Simulation summary

Crystal & Symmetry & Functional & Static relative permittivity \\
\hline
O$_{8}$TiZr$_{3}$ & P1 & DFT-r2SCAN & 23.1 \\